- TiRuIrGa (space group F-43m, No. 216), at T = 300 K: DFT-r2SCAN median mean free path Λ of thermal energy carriers 44 nm, median v_g (heat carriers) 2.7 km s⁻¹, median lifetime of heat-carrying phonons 16 ps
- MgGeTe2 (space group R-3m, No. 166), F_Te center, in the growth limit that most favours this defect: r2SCAN+rVV10 with HSE06 band edges defect formation energy at mid-gap 1.44 eV
- RbAg3S2 (space group C2/m), Cd on Ag's site, site 4i at 0.4 0 0.35: r2SCAN with HSE06 band edges charge-state transition level (+/0) referenced to the VBM 1.12 eV, charge-state transition level (+/0) under the CBM 0.02 eV
- Rb2TeBr4F2 (space group C2/m, No. 12): DFT-r2SCAN r2SCAN-calculated gap in the absence of spin-orbit effects 2.46 eV
- Cu4Ga3AlSe8 (space group P1): DFT-r2SCAN refractive index n for polarisation along θ = 83° from z, φ = −175° from x 2.959, refractive index n for polarisation along θ = 22° from z, φ = 77° from x 2.959, refractive index n for polarisation along θ = 70° from z, φ = −83° from x 2.968
- Cs2Sr2BiSb (space group P4mm, No. 99), at T = 300 K: r2SCAN+rVV10 lattice thermal conductivity along the a axis within a single 100 nm grain 0.82 W/(m K), b-axis lattice thermal conductivity of a single 100 nm grain 0.82 W/(m K), c-axis lattice thermal conductivity of a single 100 nm grain 0.43 W/(m K)
- Fe2Pd2Pt5 (space group C2/m, No. 12): r2SCAN + spin-orbit coupling MAE/V 0.78 MJ/m³, E_MAE 0.32 meV per magnetic atom, magnetic anisotropy field H_K 2.5 T, magnetic hardness parameter κ 1.25, BH_max limit 126 kJ/m³, spin magnetization μ₀M 0.80 T
- Rb2Sr2AsSb (space group P4mm, No. 99): DFT-HSE06 calculated band gap 1.59 eV
- Ni3OF5 (space group P2_1, No. 4): r2SCAN+U asymptotic Curie temperature 110 K
- AgAuCl6 (space group C2/m, No. 12): r2SCAN+rVV10 average net Bader charge per Ag atom 0.71 e, average net Bader charge per Au atom 0.85 e, average net Bader charge per Cl atom -0.26 e
- zircon-type TaBO4: DFT-r2SCAN average Ta vibrational frequency ω_av 203 cm^-1, average B vibrational frequency ω_av 811 cm^-1, average O vibrational frequency ω_av 564 cm^-1
- Mn(NH2SO3)2·4H2O (space group P21/c): r2SCAN+U+rVV10 effective electron mass at 15° to the c direction 0.50 m₀, effective mass of electrons in the plane perpendicular to that direction 0.51 m₀